{"compound": "monoclinic Cu2HgSiSeS3", "space_group": "Cm", "system": "electrons", "method": "r2SCAN + SOC", "remark": "The undoped crystal's own electrons and holes change the coefficient by 10 μV/K or more up to 10¹⁹ per cm³ at 900 K, and the second set's often at heavier doping and lower temperature too. Those values hang on the gap, and on giving electrons and holes the same relaxation time. r2SCAN usually makes a gap too narrow. HSE06 gives these bands a gap of 1.39 eV", "maximum S²σ/τ at room temperature [×10¹⁰ W/(m K² s)]": 5.6, "maximum S²σ/τ at 600 K [×10¹⁰ W/(m K² s)]": 17, "maximum S²σ/τ at 900 K [×10¹⁰ W/(m K² s)]": 31}